First-principles data

TaVMoRu (P4mm) by DFT (r2SCAN) => enthalpy of formation -0.3 eV per atom
Ga3AsSb2 (Pmm2) by DFT (PBEsol) => enthalpy of formation -0.2 eV per atom
Ag4SiGeSe6 (Cm) by SevenNet-l3i5 (machine-learned potential) => enthalpy of formation -0.2 eV per atom
Co5Ni4Pt4 (I4/m) by DFT (r2SCAN) => enthalpy of formation -0.1 eV per atom
CuAlSnSe4 (I-4) by r²SCAN+rVV10 => enthalpy of formation -0.6 eV per atom
ScInTeS5 (P1) by DFT (PBEsol) => enthalpy of formation -0.6 eV per atom
Li5Ba4B30 (P4/m) by DFT (PBEsol) => enthalpy of formation -0.4 eV per atom
Hg3Ga4I4 (C2/m) by r²SCAN+rVV10 => enthalpy of formation -0.1 eV per atom
RbCu2H3 (Cmcm) by DFT (r2SCAN) => enthalpy of formation -0.1 eV per atom
Sc2In2YN5 (R3m) by hybrid DFT (HSE06) (remark: doubtful: it includes the strain energy of another functional's geometry) => enthalpy of formation -1.1 eV per atom
MgY3Ir2 (P4/mmm) by DFT (r2SCAN) => enthalpy of formation -0.7 eV per atom
Bi(N3)3 (P-1) by r²SCANh => enthalpy of formation 0.6 eV per atom
Li3Zn2Sn4 (P63/mmc) by DFT (r2SCAN) => enthalpy of formation -0.3 eV per atom
ZnAs2 (P43212) by DFT (r2SCAN) => enthalpy of formation -0.2 eV per atom; vs measured: ZnAs2 (P21/c): formation enthalpy = -7.6 kcal/mol (298 K)
RuRhZnSn (F-43m) by optB88-vdW => enthalpy of formation -0.3 eV per atom
ordered Pb2ZnS1.5Se1.5 (P3m1) by DFT (LDA) => enthalpy of formation -0.4 eV per atom